Simulation summary

With DFT (r2SCAN), we obtain for Y4CuZn (P4/mmm) a volume of the unit cell (6 atoms) of 154.0 Å³.
With DFT-PBEsol, we obtain for orthorhombic Sr2Zn3O5 (Immm) a volume of the unit cell (20 atoms) of 255.3 Å³.
With r2SCAN+U, we obtain for tetragonal OsVO4 (I41md) a volume of the unit cell (Z = 4) of 248.6 Å³.
Calculations on rhombohedral FrTlLu2Se4 (R-3m) with HSEsol yield a volume of the unit cell (hexagonal axes) of 697.7 Å³ and a number of formula units Z of 3.
Calculations on Pb3SnNb2O9 (P4/mmm) with MACE-MPA-0 (machine-learned potential) yield a volume of the unit cell of 210.1 Å³ and a number of atoms in the cell of 15.
With DFT (r2SCAN), we obtain for rhombohedral CaPdH2 (R-3m) a volume of the unit cell (hexagonal axes, Z = 3) of 174.9 Å³ and a volume per atom of 14.58 Å³.
Calculations on trigonal Pd2Ga3 (P-3m1) with DFT (r2SCAN) yield a volume of the unit cell of 81.10 Å³ and a number of atoms in the cell of 5.
Calculations on rhombohedral La5Te4Br2 (R-3m) with vdW-DF3-opt2 yield a volume of the unit cell (hexagonal axes) of 1106 Å³ and a number of atoms in the cell of 33.
Calculations on rhombohedral HgZn6S7 (R3m) with DFT (r2SCAN) yield a volume of the unit cell (hexagonal axes) of 856.1 Å³ and a number of formula units Z of 3.
Calculations on rhombohedral ordered ZnS0.75Te0.25 (R3m) with hybrid DFT (HSE06) yield a volume of the unit cell (hexagonal axes) of 529.8 Å³ and a number of atoms in the cell of 24.
With DFT-PBEsol, we obtain for antifluorite dirubidium oxide a volume of the unit cell (Z = 4) of 300.9 Å³ and a volume per atom of 25.08 Å³.
Calculations on monoclinic Sc2Pt7RhIn6 (Pm) with hybrid DFT (HSE06) yield a volume of the unit cell of 280.1 Å³ and a number of formula units Z of 1.
Calculations on tetragonal Na2BrCl (P4/mmm) with PET-OMat-S (machine-learned potential) yield a volume of the unit cell of 101.5 Å³, a number of formula units Z of 1 and a volume per atom of 25.38 Å³.
With DFT-PBE, we obtain for monoclinic InAl2BP4 (Pm) a volume of the unit cell (16 atoms) of 312.6 Å³.
With DFT-PBEsol, we obtain for rhombohedral In5Ga2AsSb6 (R3m) a volume of the unit cell (hexagonal axes) of 1343 Å³ and a number of atoms in the cell of 42.
Calculations on tetragonal GdGaAl3 (I4mm) with hybrid DFT (HSE06) yield a volume of the unit cell (Z = 2) of 196.6 Å³.